DFT results

formula  space group  method  result
Mo2Se3Te  Imm2  PBE+D3(BJ)  cell volume V 500.9 Å³; number of formula units Z 4
orthorhombic CsZn2AlTe4  Ama2, No. 40  HSEsol  cell volume V (32 atoms) 1117 Å³; volume per atom 34.90 Å³
rhombohedral ordered Ba0.5Sr0.5F  R-3m, No. 166  r2SCAN+SOC  cell volume V (hexagonal axes) 340.7 Å³; number of atoms in the cell 12
rhombohedral ordered Mg0.5Cd0.5HfN2  R3m, No. 160  r2SCAN+rVV10  cell volume V (hexagonal axes) 301.2 Å³; number of atoms in the cell 24; volume per atom 12.55 Å³
tetragonal Fe2Pt2Co3  I4/mmm, No. 139  PBE  cell volume V (14 atoms) 178.4 Å³; volume per atom 12.74 Å³
Sn4Zn4S7Se  P3m1  rev-vdW-DF2  cell volume V 416.1 Å³; number of formula units Z 1; volume per atom 26.01 Å³
tetragonal Sn4ZnSe5  I4/mmm, No. 139  LDA  cell volume V (20 atoms) 488.8 Å³
Ca3Pb2Si3O11  P3  r²SCAN  cell volume V (Z = 3) 832.2 Å³
BaSr2SnO  P4/mmm  LAK  cell volume V (5 atoms) 151.2 Å³
monoclinic Sr3CaRh  C2/m, No. 12  r²SCAN  cell volume V (Z = 4) 801.2 Å³
monoclinic Sb4As3Te  Pm, No. 6  r2SCAN+rVV10  cell volume V 217.8 Å³; number of atoms in the cell 8; volume per atom 27.22 Å³
rhombohedral CuCoO3  R-3, No. 148  r2SCAN+U  cell volume V (hexagonal axes) 269.4 Å³; number of atoms in the cell 30